Computed values

We ran DFT (PBEsol) on Sc8LiMg3 (Cm) and found that its unit cell volume (Z = 2) is 546.1 Å³ and its volume per atom is 22.75 Å³.
We ran HSE06 hybrid DFT on Ba3ZnTa2O9 (P-3m1) and found that its unit cell volume (15 atoms) is 205.8 Å³.
We ran r2SCAN+rVV10 on MgC (P4/mmm) and found that its unit cell volume (8 atoms) is 113.4 Å³ and its volume per atom is 14.17 Å³.
We ran PET-MAD-S 1.6 (machine-learned potential) on Zn2SnS4 (P-42m) and found that its unit cell volume is 156.4 Å³ and its number of formula units Z is 1.